compound  symmetry  method  result
VP2O7  Fdd2  r2SCAN+U and HSE06  effective e33 along the optimum direction 0.50 C m⁻²; largest longitudinal piezoelectric charge coefficient 8.3 pC/N; largest shear piezoelectric modulus d 7.8 pC/N; magnitude of the hydrostatic piezoelectric strain constant 7.7 pC/N; maximum longitudinal piezoelectric voltage coefficient g33* 178 mV m/N; highest thickness coupling coefficient k_t² 9.3 %
Y2CrO6  I-42m  r2SCAN  effective e33 along the optimum direction 0.80 C m⁻²; magnitude of the hydrostatic piezoelectric strain constant 0.0 pC/N; maximum longitudinal piezoelectric voltage coefficient g33* 245 mV m/N; highest thickness coupling coefficient k_t² 3.2 %; largest effective transverse piezoelectric coefficient of a clamped film 2.09 C m⁻²
Zn3MnS4  P3m1  r2SCAN and HSE06  effective e33 along the optimum direction 0.17 C m⁻²; largest longitudinal piezoelectric charge coefficient 2.3 pC/N; largest shear piezoelectric modulus d 5.0 pC/N; magnitude of the hydrostatic piezoelectric strain constant 0.6 pC/N; maximum longitudinal piezoelectric voltage coefficient g33* 32.4 mV m/N; highest thickness coupling coefficient k_t² 0.3 %
NaLa2(CO3)3F  P-6m2  r2SCAN  effective e33 along the optimum direction 0.56 C m⁻²; largest longitudinal piezoelectric charge coefficient 6.1 pC/N; largest shear piezoelectric modulus d 12.2 pC/N; magnitude of the hydrostatic piezoelectric strain constant 0.0 pC/N; maximum longitudinal piezoelectric voltage coefficient g33* 58.1 mV m/N; highest thickness coupling coefficient k_t² 1.7 %
YBi2NiO6  R3  r2SCAN+U and HSE06  effective e33 along the optimum direction 2.35 C m⁻²; largest longitudinal piezoelectric charge coefficient 28.8 pC/N; largest shear piezoelectric modulus d 56.7 pC/N; magnitude of the hydrostatic piezoelectric strain constant 6.3 pC/N; maximum longitudinal piezoelectric voltage coefficient g33* 60.0 mV m/N; highest thickness coupling coefficient k_t² 7.6 %
MgGe(SO4)3  R3c  r2SCAN  effective e33 along the optimum direction 0.20 C m⁻²; largest longitudinal piezoelectric charge coefficient 3.0 pC/N; largest shear piezoelectric modulus d 5.6 pC/N; magnitude of the hydrostatic piezoelectric strain constant 0.3 pC/N; maximum longitudinal piezoelectric voltage coefficient g33* 53.2 mV m/N; highest thickness coupling coefficient k_t² 0.7 %
CH3LiO3  Pna21  r2SCAN+rVV10 and r2SCAN  effective e33 along the optimum direction 0.22 C m⁻²; largest longitudinal piezoelectric charge coefficient 8.7 pC/N; largest shear piezoelectric modulus d 15.2 pC/N; magnitude of the hydrostatic piezoelectric strain constant 0.4 pC/N; maximum longitudinal piezoelectric voltage coefficient g33* 219 mV m/N; highest thickness coupling coefficient k_t² 2.4 %